Within HSE03, a two-dimensional crystal of Sn2Ge2Se3S5 (remark: doubtful: it includes the strain energy of another functional's geometry) is found to have an enthalpy of mixing from the two-dimensional end members SnGeSe4 and SnGeS4 of the same structure type of -0.271 meV atom⁻¹.